Calculated properties

With DFT-r2SCAN, we obtain for orthorhombic MoSi2 (space group Pnma, orthorhombic) a shear modulus of 159 GPa and a Young's modulus of 379 GPa. Experiment gives MoSi2 (I4/mmm) a shear modulus of 191 GPa and a Young's modulus of 407 GPa (ceramic, 5% porosity).

With DFT-r2SCAN, we obtain for rhombohedral Ta4Nb3 (space group R-3m, rhombohedral) a shear modulus of 52.9 GPa, a Young's modulus of 145 GPa, a Poisson ratio of 0.37, a density of 13.2 g/cm³, a hydrostatic bulk modulus of 191 GPa and a universal anisotropy index of 0.05.

Calculations on rhombohedral SrRhF6 (space group R-3, rhombohedral) with DFT-r2SCAN yield a shear modulus of 28.3 GPa, a Young's modulus of 71.9 GPa, a Poisson ratio of 0.27, a density of 4.96 g/cm³, a hydrostatic bulk modulus of 51.8 GPa and a universal anisotropy index of 0.34.

With DFT-r2SCAN, we obtain for tetragonal CaZnF4 (space group I41/a, tetragonal) a shear modulus of 18 GPa and a Young's modulus of 51 GPa.

With DFT-r2SCAN, we obtain for NaCu2O4 (space group I41/a) a shear modulus of 24 GPa and a Young's modulus of 65 GPa.

Calculations on cubic Y4ZnAl12 (space group Im-3m, cubic) with DFT-r2SCAN yield a shear modulus of 46.8 GPa, a Young's modulus of 116 GPa, a Poisson ratio of 0.24, a density of 3.80 g/cm³, a hydrostatic bulk modulus of 75.5 GPa and a universal anisotropy index of 0.06.

With r²SCAN+rVV10, we obtain for trigonal NaLiBeS2 (space group P3m1, trigonal) a shear modulus of 30 GPa and a Young's modulus of 76 GPa.

Calculations on orthorhombic Ba2Sr3Mg3 (space group Immm, orthorhombic) with DFT-r2SCAN yield a shear modulus of 10.3 GPa, a Young's modulus of 25.0 GPa, a Poisson ratio of 0.21, a density of 2.93 g/cm³, a hydrostatic bulk modulus of 14.5 GPa and a universal anisotropy index of 0.75.

Calculations on Hf6PtSb2 (space group P-62m) with DFT-r2SCAN yield a shear modulus of 72 GPa and a Young's modulus of 184 GPa.

With DFT-r2SCAN, we obtain for orthorhombic Ti2Ni3 (space group Cmcm, orthorhombic) a shear modulus of 54.4 GPa, a Young's modulus of 148 GPa, a Poisson ratio of 0.36, a density of 7.16 g/cm³, a hydrostatic bulk modulus of 181 GPa and a universal anisotropy index of 0.88.

Calculations on cubic Ti2Mn (space group Fd-3m, cubic) with DFT-r2SCAN yield a shear modulus of 41 GPa and a Young's modulus of 108 GPa.

Calculations on orthorhombic Sr2CoO4 (space group Cmce, orthorhombic) with r²SCAN+U yield a shear modulus of 69.1 GPa, a Young's modulus of 173 GPa, a Poisson ratio of 0.25, a density of 5.39 g/cm³, a hydrostatic bulk modulus of 117 GPa and a universal anisotropy index of 0.03.

With DFT-r2SCAN, we obtain for hexagonal Zr3Ni2RhAl3 (space group P-62m, hexagonal) a shear modulus of 59.1 GPa, a Young's modulus of 157 GPa, a Poisson ratio of 0.33, a density of 6.48 g/cm³, a hydrostatic bulk modulus of 151 GPa and a universal anisotropy index of 1.6.

With DFT-r2SCAN, we obtain for tetragonal AgCd2InSe4 (space group I-42m, tetragonal) a shear modulus of 14 GPa and a Young's modulus of 39 GPa.

Calculations on γ-CaP2O6 (space group Cc) with DFT-r2SCAN yield a shear modulus of 34.0 GPa, a Young's modulus of 87.0 GPa, a Poisson ratio of 0.28, a density of 2.79 g/cm³, a hydrostatic bulk modulus of 63.1 GPa and a universal anisotropy index of 0.39. Experiment gives CaP2O6 (tetragonal) a density of 2.82 g/cm³. Experiment gives CaP2O6 (amorphous) a Young's modulus of 55.3 GPa (293 K).

Calculations on tetragonal RbSrSb (space group P4/nmm, tetragonal) with r²SCAN+rVV10 yield a shear modulus of 8 GPa and a Young's modulus of 20 GPa.

With DFT-r2SCAN, we obtain for tetragonal HfGa2Al (space group P4/mmm, tetragonal) a shear modulus of 42.1 GPa, a Young's modulus of 112 GPa, a Poisson ratio of 0.33, a density of 8.57 g/cm³, a hydrostatic bulk modulus of 108 GPa and a universal anisotropy index of 0.33.

Calculations on TbWC2 (space group Pnma) with DFT-r2SCAN yield a shear modulus of 121 GPa, a Young's modulus of 306 GPa, a Poisson ratio of 0.27, a density of 11.6 g/cm³, a hydrostatic bulk modulus of 217 GPa and a universal anisotropy index of 0.12.

Calculations on tetragonal SrAg5In (space group I-4m2, tetragonal) with DFT-r2SCAN yield a shear modulus of 21.3 GPa, a Young's modulus of 58.2 GPa, a Poisson ratio of 0.36, a density of 8.39 g/cm³, a hydrostatic bulk modulus of 71.0 GPa and a universal anisotropy index of 0.70.

Calculations on monoclinic VMoMn4 (space group C2, monoclinic) with DFT-r2SCAN yield a shear modulus of 82.3 GPa, a Young's modulus of 192 GPa, a Poisson ratio of 0.17, a density of 7.51 g/cm³, a hydrostatic bulk modulus of 96.4 GPa and a universal anisotropy index of 0.06.

Calculations on hexagonal Hf3NiPd2Al3 (space group P-62m, hexagonal) with DFT-r2SCAN yield a shear modulus of 77.9 GPa, a Young's modulus of 200 GPa, a Poisson ratio of 0.29, a density of 9.82 g/cm³, a hydrostatic bulk modulus of 156 GPa and a universal anisotropy index of 0.55.

With DFT-r2SCAN, we obtain for SrPt2In2 (space group C2/m) a shear modulus of 26.0 GPa, a Young's modulus of 69.8 GPa, a Poisson ratio of 0.34, a density of 9.83 g/cm³, a hydrostatic bulk modulus of 72.0 GPa and a universal anisotropy index of 0.81.

With r²SCAN+U, we obtain for trigonal LiNi16IrO18 (space group P312, trigonal) a shear modulus of 102 GPa and a Young's modulus of 261 GPa.

With r²SCAN+rVV10, we obtain for tetragonal AuPb3 (space group I-42m, tetragonal) a shear modulus of 13 GPa and a Young's modulus of 36 GPa.

Calculations on tetragonal Sc4Ni3Ru (space group P4/mmm, tetragonal) with DFT-r2SCAN yield a shear modulus of 51.9 GPa, a Young's modulus of 137 GPa, a Poisson ratio of 0.32, a density of 6.01 g/cm³, a hydrostatic bulk modulus of 124 GPa and a universal anisotropy index of 0.12.

With DFT-r2SCAN, we obtain for hexagonal Dy3CuGeSe7 (space group P63, hexagonal) a shear modulus of 27.2 GPa, a Young's modulus of 70.5 GPa, a Poisson ratio of 0.29, a density of 6.98 g/cm³, a hydrostatic bulk modulus of 53.7 GPa and a universal anisotropy index of 1.2. Measurements on it find a density of 7.118 g/cm³ (hexagonal, single crystal, calculated from X-ray cell).

With r²SCAN+rVV10, we obtain for tetragonal BaCuTe2 (space group P4/nmm, tetragonal) a shear modulus of 15.7 GPa, a Young's modulus of 41.9 GPa, a Poisson ratio of 0.33, a density of 6.24 g/cm³, a hydrostatic bulk modulus of 40.9 GPa and a universal anisotropy index of 1.4.

With DFT-r2SCAN, we obtain for tetragonal MgCoRh2 (space group P4/mmm, tetragonal) a shear modulus of 82.8 GPa, a Young's modulus of 212 GPa, a Poisson ratio of 0.28, a density of 8.60 g/cm³, a hydrostatic bulk modulus of 159 GPa and a universal anisotropy index of 0.40.

Calculations on hexagonal LuAuSi (space group P-6m2, hexagonal) with DFT-r2SCAN yield a shear modulus of 70.6 GPa, a Young's modulus of 176 GPa, a Poisson ratio of 0.25, a density of 11.7 g/cm³, a hydrostatic bulk modulus of 111 GPa and a universal anisotropy index of 0.30.

Calculations on Sr3MnHf2O9 (space group P-3m1) with r²SCAN+U yield a shear modulus of 110 GPa, a Young's modulus of 274 GPa, a Poisson ratio of 0.24, a density of 7.06 g/cm³, a hydrostatic bulk modulus of 177 GPa and a universal anisotropy index of 0.18.

With DFT-r2SCAN, we obtain for Hf3Rh4Si4 (space group Immm) a shear modulus of 98 GPa and a Young's modulus of 253 GPa.

Calculations on Fe2Ga (space group P-3m1) with DFT-r2SCAN yield a shear modulus of 70 GPa and a Young's modulus of 182 GPa.